[r2SCAN+U] RbCuFeP2O8 (space group P21/c): elastic constant (C44) = 58.5 GPa, elastic constant (C55) = 38.0 GPa, elastic constant (C66) = 47.1 GPa, elastic constant (C15) = 0.5 GPa, elastic constant (C25) = -1.1 GPa, elastic constant (C35) = -8.0 GPa
[r2SCAN] Sr3Ir2As4 (space group C2/m): elastic constant (C46) = 9.8 GPa